Computed values

- Pd5ZnAs in #123: DFT-HSE06 elastic constant C33 216.0 GPa, elastic constant C44 69.08 GPa, isotropic Poisson ratio (VRH) 0.334, longitudinal wave speed c_L in a polycrystal 4.782 km s⁻¹, aggregate shear-wave velocity V_S 2.386 km s⁻¹, elastic-constant Debye temperature T_D 320.6 K
- C10H16N8O3 in #80: r2SCAN+rVV10 minimum H–O interatomic distance 0.98 Å, minimum H–N interatomic distance 1.02 Å, minimum C–H interatomic distance 1.08 Å, minimum C–O interatomic distance 1.23 Å, minimum C–N interatomic distance 1.33 Å
- glaserite-type K3YV2O8, n-type conduction: r2SCAN+SOC thermopower at 600 K for a doping level of 1e+18 cm⁻³ -722 μV K⁻¹, thermopower at 600 K for a doping level of 1e+19 cm⁻³ -524 μV K⁻¹, thermopower at 600 K for a doping level of 1e+20 cm⁻³ -328 μV K⁻¹, thermopower at 600 K for a doping level of 1e+21 cm⁻³ -149 μV K⁻¹
- Sr4Pd3Ge in #25: DFT-r2SCAN formation energy per atom -0.6 eV/atom
- Ra2ZnSO6 in #225: DFT-r2SCAN (remark: doubtful: two programs disagree under PBEsol) wavenumber of the lowest-lying optical phonon at the Brillouin zone centre (negative if imaginary) -152.1 cm⁻¹
- CuMgPtO4 in #74: DFT-HSE06 max. abs. magnetic moment per Cu atom (within atomic spheres) 0.74 μ_B, max. abs. magnetic moment per O atom (within atomic spheres) 0.13 μ_B
- ordered Ga0.2Al0.8P0.4As0.6 in #119, ε_[110] = -0.75%, uniaxial: DFT-PBEsol wavenumber of the lowest-lying optical phonon at the Brillouin zone centre (negative if imaginary) 71.24 cm⁻¹, average high-frequency dielectric constant 9.513, direction-averaged n(0) 3.084
- IrZn3 in P63/mmc: DFT-r2SCAN ε_2 at 3 eV excluding the intraband (Drude) term 9.0, ε_2 at 5 eV excluding the intraband (Drude) term 7.9
- In(TeO3)Cl in #14: r2SCAN and r2SCAN+rVV10 ε_∞ 4.11, ionic dielectric constant 9.18, index of refraction 2.03, birefringence δ 0.227, sub-bandgap reflectance 0.115, electronic polarizability α_e 11.9 Å³ per formula unit
- Sc10RuPd3 in P63/mmc: DFT-r2SCAN minimum Sc–Ru interatomic distance 2.57 Å, minimum Sc–Pd interatomic distance 2.81 Å
- Mg2Fe3SbO9 in #193: r2SCAN+U formation energy per atom -2.0 eV/atom
- half-Heusler MgCuBi: DFT-r2SCAN formation energy per atom -0.2 eV/atom
- NH4FeCl4 in #88: r2SCAN+U+rVV10 net magnetic moment μ 0.0 μB/atom
- bcc tungsten: rSCAN DOS within ~0.2 eV of E_F 0.403 states/eV per atom, ⟨v_F⟩ 8.492 10⁵ m/s
- YbCuBi in #194: DFT-r2SCAN theoretical VBM–CBM gap 0.0 eV
- YNiAl2 in Cmcm: MACE-MPA-0 (a learned potential that was trained on PBE), at its own relaxed structure and not DFT's formation energy per atom -0.7 eV/atom
- ordered PbZr0.25Ti0.75O3 in #107, temperature: 300 K: DFT-r2SCAN median mean free path of heat carriers 6.8 nm, v_median of heat-carrying phonons 2.4 km s⁻¹, median lifetime of the phonons responsible for heat conduction 4.4 ps
- TlCu3Co4O12 in #204: r2SCAN+U energy spacing of the two uppermost valence bands 0.00 eV
- diindium pentatelluride in #87, ε_biax = -1.5% in the (001) plane: DFT-PBEsol (remark: doubtful) static dielectric constant κ 26
- ordered Sr0.5Ca0.5Se2 in #123: BEEF-vdW (remark: doubtful: it includes the strain energy of another functional's geometry) energy relative to the ordered C2/m structure 5.863 meV atom⁻¹
- Na2HgSiS3Se in #8: DFT-r2SCAN cell volume per atom 23 Å³/atom
- Sr2P2S6 in #14, self-trapped electron polaron: DFT-r2SCAN E_trap 0.61 eV, energy level below the conduction band minimum 1.91 eV, lattice deformation energy 1.30 eV
- C5H12Cl2N4OZn in #2: r2SCAN+rVV10 EFG V_zz (Zn) -6.34 ×10²¹ V/m², Zn-site field-gradient asymmetry parameter 0.53, unsigned quadrupole coupling constant (QCC) of Zn 18.7 MHz, highest Zn NQR frequency 5.34 MHz, EFG V_zz (O) 19.8 ×10²¹ V/m², O-site field-gradient asymmetry parameter 0.74
- ordered Mg0.5Cd0.5SiP2 in #82: DFT-r2SCAN largest electro-optic tensor element r_ij 3.38 pm/V, maximum electro-optic figure of merit n³r 86.1 pm/V, largest n³r divided by the dielectric constant along the field 7.80 pm/V
- ordered ZnGeAs1.5P0.5 in #5, vanadium on the Zn site: r2SCAN with HSE06 band edges PL FWHM (300 K, hole capture, initial charge 0) 0.21 eV
- magnesium heptaboride in #74, Mg 2p core electrons, reference: magnesium, in space group 194: DFT-r2SCAN VBM-referenced binding energy (BE) 49.85 eV, chemical shift of the core level 0.35 eV, initial-state contribution to the core-level shift -0.76 eV, screening contribution to ΔE_B 1.11 eV
- 4H-germanium in #194, substitutional Sb dopant (Sb_Ge), 4f site at (1/3, 2/3, 0.16), at the chemical potential limit minimizing the defect formation energy: r2SCAN with HSE06 band edges charge-state +1 formation energy (E_F at the VB maximum) 0.47 eV, charge-state 0 formation energy (E_F at the VB maximum) 1.04 eV
- Pm-3m FeNi3(111) grown on Pmmn TaNi3(100), lattice match 2: r2SCAN+rVV10 work of interfacial separation 5.06 J/m2, shortest nearest-neighbor distance across the interface 2.48 Å, work function difference (FeNi3 minus TaNi3) 0.0601 eV
- amorphous As43Sb19Se38: DFT-r2SCAN (remark: a learned potential made the glass) static dielectric constant ε_0 17.481
- Y2O3 in R-3c: DFT-r2SCAN static dielectric constant κ 15 [experiment: Y2O3 (Ia-3): static permittivity = 15 (approximate value)]
- B3 magnesium telluride, Mg-site vacancy (V_Mg): r2SCAN+rVV10 with HSE06 band edges number of unpaired spins in charge state -1 1, number of unpaired spins in charge state -2 0.00
- monoclinic hafnium oxide, Si-H pair (Si_Hf–H_i): PBE0 (+1/−1) transition level above the valence band 3.85 eV